Sr18NiTi8O36 (Fmmm) | DFT (r2SCAN) | cell volume 3389 Å³ | number of formula units Z 4
GeSi5C6 (P31m) | DFT (PBE) | unit cell volume 129.9 Å³ | number of atoms in the cell 12
YAg2Al (Fm-3m) | DFT (LDA) | volume of the conventional unit cell 296.0 Å³ | number of formula units Z 4
TcAl2 (I4/mmm) | DFT (r2SCAN) | unit cell volume (6 atoms) 85.86 Å³
KInSe2 (C2/c) | PBE+D3 (remark: it relaxed far from the starting structure) | volume of the conventional unit cell 1992 Å³ | number of formula units Z 16 | volume per atom 31.13 Å³
La3AlSe6 (Cmc21) | HSE06+D3 | unit-cell volume 1118 Å³ | number of formula units Z 4 | volume per atom 27.96 Å³
ZrAt2 (P63/mmc) | HSE06+D3 | unit cell volume (6 atoms) 183.7 Å³
Mg7In3Si (P-6m2) | DFT (r2SCAN) | cell volume V 246.5 Å³ | number of formula units Z 1 | volume per atom 22.41 Å³